crystal; symmetry; case; functional; remark; result
Al3MoHf2; R-3m, no. 166; -; DFT (r2SCAN); -; "bare Drude plasma energy 3.85 eV; smallest principal Drude plasma energy ħω_p 3.32 eV; energy of the lowest-lying plasmon 17.83 eV; negative of the ratio of the real to the imaginary part of the permittivity at 633 nm 0.01; solar-weighted absorptance of an optically thick sample 43 %; fraction of daylight transmitted by a 10-nm-thick film 27 %"
ordered Ta0.5Nb0.5OBr2I; Cm, no. 8; uniaxial [001] strain of +1.6%; rVV10; -; "strain energy per atom 0.416 meV/atom; uniaxial stress (tension positive) 0.299 GPa"
Pb3SeSTe; C2/c, no. 15; -; SCAN; doubtful: it includes the strain energy of another functional's geometry; ΔE_f -0.48 eV per atom
BiHg2K12Te5; R3m, no. 160; neutral Te monovacancy; r2SCAN+rVV10; -; ΔM_tot per vacancy 0.00 Bohr magnetons